Calculated properties

Formula, Space group, Case, Method, Result, experimental value
LaCd2, No. 227, -, optB88-vdW, minimum optical phonon frequency ω_min at the Γ point (imaginary modes negative) 56.94 cm^-1, -
TlScCdF6, No. 149, on the lattice of CsScCdF6, DFT-r2SCAN, minimum optical phonon frequency ω_min at the Γ point (imaginary modes negative) 20.66 cm^-1, -
Al4PAs2Sb, No. 121, -, DFT-HSE06, minimum optical phonon frequency ω_min at the Γ point (imaginary modes negative) 96.05 cm^-1, -
Hf2NbC3, No. 164, +0.8% uniaxial strain along [0001], MACE-MPA-0 (machine-learned potential), minimum optical phonon frequency ω_min at the Γ point (imaginary modes negative) 114.8 cm^-1, -
calcium peroxide, No. 33, -, DFT-PBEsol, "minimum optical phonon frequency ω_min at the Γ point (imaginary modes negative) 133.9 cm^-1; relative permittivity εr (electronic contribution, averaged over directions) 3.512; n_avg (long-wavelength limit, mean over directions) 1.874", "CaO2 (tetragonal, I4/mmm): refractive index 1.895 (at 589 nm)"
In2Al2PAs3, No. 115, +2% biaxial strain in the (110) plane, DFT-PBEsol, minimum optical phonon frequency ω_min at the Γ point (imaginary modes negative) 54.99 cm^-1, -
HgZnS2, Cm, -, DFT-HSE06, minimum optical phonon frequency ω_min at the Γ point (imaginary modes negative) 27.96 cm^-1, -
B3N2P, Imm2, -, MACE-MPA-0 (machine-learned potential), minimum optical phonon frequency ω_min at the Γ point (imaginary modes negative) 273.4 cm^-1, -